DFT results

compound; theory; minimum distance across the interface d_min [Å]; dipole potential step across the interface [eV]
Imm2 Cu2SnTe3(121) on P63/mmc BaNiO3(10-10); r2SCAN+rVV10; 2.18; 2.24